First-principles data

DFT (r2SCAN) run on HfZnAl [P6_3/mmc, hexagonal] finished: nearest neighbours (Zn–Al) = 2.49 Å, nearest neighbours (Hf–Zn) = 2.95 Å
DFT (r2SCAN) run on TiNbMn4Sb2 (113) surface [P4/mmm, tetragonal] finished: work function = 3.96 eV
PBEsol+U run on ZnAl2Se4 [P-42m], -0.75% uniaxial strain along [110] (remark: without LO-TO splitting) finished: highest zone-center phonon = 406 cm⁻¹
DFT (r2SCAN) run on SrNi2Al9 [P6/mmm, hexagonal] finished: mean Bader charge (Sr) = 1.33 e, mean Bader charge (Ni) = -4.67 e, mean Bader charge (Al) = 0.89 e
revTPSS run on L12 Mn3Ir [Pm-3m, cubic] finished: lattice constant a = 3.650 Å; vs lab value: a = 3.78 Å (L12 (AuCu3 type))
r2SCAN+U run on ZnCoO(PO4) [P-1, triclinic] finished: electron effective mass = 3.30 electron masses
DFT (r2SCAN) run on DyBi2O4Br [P4/mmm, tetragonal] finished: shear modulus = 42 GPa, Young's modulus = 107 GPa
DFT (r2SCAN) run on Y2PdZn16 [R3m, rhombohedral] finished: mean Bader charge (Y) = 1.65 e, mean Bader charge (Pd) = -0.75 e, mean Bader charge (Zn) = -0.16 e